DFT results

## SrIr₃B₂ (space group P6/mmm)
optB88-vdW results
unit cell volume (Z = 1): 84.23 Å³

## TiPd₂Cu₄ (space group C2/m)
r2SCAN results
volume of the unit cell (Z = 2): 183.7 Å³
volume per atom: 13.12 Å³

## Mg₂Zn₉GeF₂₄ (space group C2/m)
HSE06 results
volume of the conventional unit cell: 860.4 Å³
number of formula units Z: 2

## Ru3Rh3Ge8 (space group C2)
PBEsol results
unit cell volume: 435.1 Å³
number of atoms in the cell: 28
volume per atom: 15.54 Å³

## Ba₃SrCa₂ (space group P4/mmm)
WC results
conventional cell volume: 290.2 Å³
number of atoms in the cell: 6

## Ba₂H₃NO₆ (space group P6̄2m)
rSCAN results
unit cell volume: 159.3 Å³
number of atoms in the cell: 12
volume per atom: 13.28 Å³

## Nb₅Tl₂Te₂ (space group I4/mmm)
PBEsol results
unit cell volume (Z = 2): 395.6 Å³
volume per atom: 21.98 Å³

## RbBeNbO₄ (space group P6₃)
r2SCAN results
cell volume: 228.5 Å³
number of atoms in the cell: 14

## HfTi₃Se₈ (space group Cm)
SevenNet-l3i5 (machine-learned potential) results
volume of the unit cell: 582.8 Å³
number of formula units Z: 2

## Pd3SnO5 (space group Cmmm)
r²SCAN+rVV10 results
unit-cell volume (36 atoms): 453.6 Å³

## NiPdSi (space group P6̄2m)
PBEsol results
unit cell volume: 110.7 Å³
number of atoms in the cell: 9
volume per atom: 12.30 Å³

## Mg₄In₄Ga (space group Cm)
PBEsol results
cell volume (18 atoms): 401.2 Å³

## Ga3B3N4As2 (space group Amm2)
rev-vdW-DF2 results
unit-cell volume (24 atoms): 337.4 Å³
volume per atom: 14.06 Å³

## Cd₃PClI₂ (space group Pm)
HSE06 results
cell volume: 249.1 Å³
number of atoms in the cell: 7
volume per atom: 35.59 Å³

## K₂NaSbS₃ (space group Cc)
r2SCAN results
conventional cell volume: 780.9 Å³
number of atoms in the cell: 28
volume per atom: 27.89 Å³

## Ca₂Al₅F₁₉ (space group P2₁/m)
r2SCAN results
unit cell volume (104 atoms): 1207 Å³

## rock-salt LaN (space group Fm3̄m)
MACE-MPA-0 (a learned potential that was trained on PBE), at its own relaxed structure and not DFT's results
unit cell volume: 149.0 Å³
number of atoms in the cell: 8

## K₅GeAs₃ (space group Pnma)
r2SCAN results
unit cell volume: 1195 Å³
number of atoms in the cell: 36

## Mg3Hg5S7Se (space group P3m1)
PBEsol results
unit cell volume (16 atoms): 396.9 Å³

## Li₃Rh₂In₃ (space group I4̄2d)
r2SCAN results
volume of the unit cell (32 atoms): 521.6 Å³
volume per atom: 16.30 Å³

## Fe₂IrB (space group I4̄)
r2SCAN results
unit cell volume (32 atoms): 354.9 Å³

## RuPtAgAl₃ (space group Amm2)
r²SCAN+SOC results
unit cell volume (Z = 2): 177.3 Å³

## rutile TiO2 (space group P42/mnm)
PBE results
unit cell volume: 64.07 Å³
number of atoms in the cell: 6

## NiAs-type VP
RPBE results
remark: doubtful: a missing or small moment may come from starting with too little spin, or none
unit-cell volume: 55.02 Å³
number of atoms in the cell: 4
volume per atom: 13.76 Å³